Simulation summary

r2SCAN predicts that Pd7GaP2 (space group #139) has an electrons per atom (filled shells, Pd 4d) of 9.2, a band centre from the Fermi level (filled shells, Pd 4d) of -3.52 eV, an electrons per atom (filled shells, Ga 4s) of 1.2, a band centre from the Fermi level (filled shells, Ga 4s) of -6.75 eV, an electrons per atom (filled shells, Ga 4p) of 2.0 and a band centre from the Fermi level (filled shells, Ga 4p) of -3.92 eV.
optB88-vdW predicts that ordered CuAlSe0.5S0.5Te (space group #5) (-1.5% uniaxial strain along [010]) has an energy relative to the unstrained cell of 0.726 meV/atom and a uniaxial stress, positive in tension of -0.646 GPa.
r2SCAN predicts that Nb6FeIr (space group Pm-3) has a plasma frequency of 3.13 eV, a rms Fermi velocity of 2.66 ×10⁵ m/s and a resistivity times mean free path of 14.6 ×10⁻¹⁶ Ω m².
LDA predicts that MgAl2Te4 (space group #40) has a computed smallest direct gap of 0.906 eV.